MoO3 in P63/m, interstitial Mo by r²SCAN with HSE06 band edges (remark: further charges may be stable) -> no-phonon line energy for hole trapping by the defect in charge state +4 2.28 eV, relaxation energy for hole capture in charge state +4 1.48 eV, PL band maximum ħω_max for radiative capture of a VBM hole in charge state +4 0.79 eV, 300 K emission peak width (FWHM) for capture of a VBM hole by the +4 charge state 0.72 eV
barium magnesium tantalate (Ba$_{3}$MgTa$_{2}$O$_{9}$) in P$\bar{3}$m1, trigonal, H interstitial defect by HSE06 -> transition level (-1/+1) above E$_{v}$ 4.21 eV, transition level (-1/+1) below E$_{c}$ 0.64 eV
Mn$_{4}$SiO$_{4}$(TeO$_{3}$)Br$_{2}$ in P2$_{1}$/m, monoclinic by r²SCAN+U+rVV10 -> specific heat at constant volume at 298 K 0.458 J/(g K)
UGa2BaCl8 in Pmmm by r²SCAN+rVV10 -> absolute value of the spin moment μ$_{S}$ at the U site (SOC included) 1.81 μB, total spin moment (SOC included) 1.91 μB per formula unit
Ca$_{2}$PtPuO$_{6}$ in C2/m, monoclinic by HSE06 -> theoretical band gap E$_{g}$ 1.59 eV
ZnFeP$_{2}$O$_{7}$ in P$\bar{1}$, triclinic by r²SCAN+U -> critical temperature for antiferromagnetic order 2.5 K, mean-field ordering temperature 9.6 K, Weiss temperature θ$_{W}$ -13 K
ScAsSeTe$_{2}$ in R$\bar{3}$m, rhombohedral, constrained to the ScSbSeTe$_{2}$ lattice by mBEEF -> theoretical band gap E$_{g}$ 0.43 eV
CaAlB3O7 in Cmme, at 300 K by r²SCAN -> phononic part of the thermal conductivity 10 W/m·K, isotope-pure lattice thermal conductivity (LTC) 10 W/m·K, κ$_{L}$ at 100 nm grain size 7.1 W/m·K, lattice thermal diffusivity (D$_{lat}$) 3.7 mm²/s, volumetric heat capacity at constant volume 2.68 MJ/(m³ K), mode-heat-capacity-weighted average anharmonic linewidth as a percentage of frequency 1.4